First-principles data

With r²SCAN, we obtain for a random alloy of Cr0.75Nb0.25B2 [No. 191] a mixing enthalpy of 24.2 meV/atom, a ΔH_mix/[x(1 − x)] of 0.388 eV per shared site, a crystallographic density D_x of 5.61 g cm⁻³ and a volume in excess of the Vegard's law prediction of 1.4 %. With r²SCAN, we obtain for Li2Ba6Pb3(P4O13)2(P2O7)2 [P-1] a ΔE_hull of 0.0 meV/atom, a cohesive energy of 5.49 eV/atom, a crystallographic density D_x of 4.53 g cm⁻³ and an energy of formation including the spin-orbit interaction of -2.647 eV/atom. Calculations on Ba2CuOsO6 [I4/mmm] with r²SCAN yield an average phonon frequency of the Ba atoms of 102 1/cm, an average phonon frequency of the Cu atoms of 168 1/cm, an average phonon frequency of the Os atoms of 194 1/cm and an average phonon frequency of the O atoms of 352 1/cm. Calculations on C12H8CuN8NiO4 [C2/c] with r2SCAN+rVV10 yield a band-gap shift per unit pressure of -37.0 meV/GPa, a calculated band gap volume deformation potential of 0.46 eV, a calculated direct-gap volume deformation potential a_V of 0.06 eV, a d ln M/d ln V of -0.03 and a bulk modulus of elasticity of 12.4 GPa. Calculations on Pr2CeCs2Se6 [No. 12] with r2SCAN+rVV10 (remark: 4f levels left out) yield a ΔE_hull of 38 meV/atom and a crystallographic density D_x of 4.75 g cm⁻³. With LDA, we obtain for ordered GaSe0.25S0.75 [No. 8] an electron effective mass m* of 0.16 m0. With AM05, we obtain for palladium monotelluride [No. 225] (remark: doubtful: it includes the strain energy of another functional's geometry) a total-energy difference E − E_P63/mmc of 100.8 meV/atom. With r2SCAN+rVV10 shifted to the HSE06 gap, we obtain for C6H14Cl3N2NaO8 [No. 2] a refractive index extrapolated to infinite wavelength of 1.67, a high-frequency dielectric constant ε_∞ of 2.79, a RI at 589 nm of 1.71, a Δn (long-wavelength limit) of 0.211, a birefringence value (Δn) at λ = 589 nm of 0.239 and an Abbe number (ν_d) of 25. Calculations on BeYbF4 [No. 14] with r²SCAN yield a ΔE_hull of 0.0 meV/atom, a cohesive energy of 5.34 eV/atom, a crystallographic density D_x of 6.12 g cm⁻³ and an energy of formation including the spin-orbit interaction of -3.761 eV/atom. With r2SCAN shifted to the HSE06 gap, we obtain for PuCsF5 [No. 15] an index of refraction at 589 nm for light polarized 10° from the c-axis of 1.38, a refractive index for 589 nm light polarised parallel to the b-axis of 1.42 and a 589 nm index of refraction with vibration direction approximately normal to (100) of 1.43. With LDA, we obtain for the (110) face of Al5Ni2Rh2Ir [No. 123] (8.3 Å thick) an electron work function of 4.9 eV. As measured, CoBr2 (P-3m1) has a bulk modulus of 24.9 GPa. With r2SCAN+U+rVV10, we obtain for CdI2-type cobalt(II) bromide a band-gap shift per unit pressure of -34.6 meV/GPa, a calculated band gap volume deformation potential of 0.75 eV, a calculated direct-gap volume deformation potential a_V of 0.82 eV, a d ln M/d ln V of 0.04 and a bulk modulus of elasticity of 21.6 GPa.